* tetragonal SbBO$_{4}$ [I4$_{1}$/amd, No. 141]: DFT (r2SCAN) bulk over shear modulus 1.75, longitudinal sound speed 8.40 km/s, transverse sound speed 4.79 km/s, mean sound speed 5.32 km/s, Debye temperature 762 K, minimum lattice thermal conductivity 2.3 W/(m K)
* cubic Ti$_{3}$IrAl$_{2}$C [Fd$\bar{3}$m, No. 227]: DFT (r2SCAN) (remark: metallic, and in good metals electrons carry most of the heat) bulk over shear modulus 1.64, longitudinal sound speed 7.06 km/s, transverse sound speed 4.10 km/s, mean sound speed 4.55 km/s, Debye temperature 564 K, minimum lattice thermal conductivity 1.5 W/(m K)
* monoclinic Zn$_{2}$V$_{3}$O$_{8}$ [C2/m, No. 12]: r²SCAN+U bulk over shear modulus 3.43, longitudinal sound speed 6.68 km/s, transverse sound speed 3.06 km/s, mean sound speed 3.45 km/s, Debye temperature 467 K, minimum lattice thermal conductivity 1.5 W/(m K)
* tetragonal CaTaWO$_{6}$ [P4$_{2}$nm, No. 102]: r²SCAN+U bulk over shear modulus 2.32, longitudinal sound speed 6.31 km/s, transverse sound speed 3.30 km/s, mean sound speed 3.69 km/s, Debye temperature 474 K, minimum lattice thermal conductivity 1.3 W/(m K)